Computed values

La₂NBr₂F (space group Ibam, No. 72) / r²SCAN, with a whole hole / X-ray absorption cross section at the first maximum of the nitrogen K edge in the full-core-hole approximation 2.395 Mb / position of the first N K-edge XANES peak (full core hole) 400.3 eV / first-inflection energy of the nitrogen K absorption edge with a full 1s core hole 397.1 eV / position of the most intense feature in the nitrogen K-edge spectrum calculated with a full 1s hole 400.3 eV